Calculations on tetragonal BeAg2TiS4 (beryllium silver titanium sulfide) (I-42m) with DFT-PBEsol yield a formation energy of -0.7 eV per atom.

Calculations on orthorhombic WMo2Se6 (tungsten molybdenum selenide) (Cmcm) with hybrid DFT (HSE06) yield a calculated band gap of 1.6 eV.

Calculations on tetragonal thorium nitride chloride (P4/nmm) with DFT (r2SCAN) yield a mean electron effective mass of 0.72 electron masses.

With r²SCAN+U, we obtain for BiCrSbO6 (P42nm) a mean Bader basin volume (Bi) of 14.8 Å³, a mean Bader basin volume (Cr) of 8.0 Å³, a mean Bader basin volume (Sb) of 9.3 Å³ and a mean Bader basin volume (O) of 13.0 Å³.

With r²SCAN+rVV10, we obtain for Mn3CoSb5 (C2/m) (remark: the magnetic order is undecided) a net magnetic moment of 1.2 μB per atom.

With hybrid DFT (HSE06), we obtain for cubic Ca3Al2Ge3O12 (Ia-3d) a calculated band gap of 5.7 eV. As measured, Ca3Al2Ge3O12 (Ia-3d) has an optical gap of 6.0 eV (garnet, approximate, absorption edge near 210 nm, diffuse reflectance).

Calculations on orthorhombic Ca-Pd-Pt-Sn compound Ca2PdPtSn4 (Amm2) with DFT (r2SCAN) yield a states at Fermi level with spin-orbit coupling of 0.30 per eV per atom.

With DFT (r2SCAN), we obtain for orthorhombic PrAgAs2 (praseodymium silver arsenide) (Pnma) a mean Bader charge (Pr) of 1.65 e, a mean Bader charge (Ag) of 0.01 e and a mean Bader charge (As) of -0.83 e.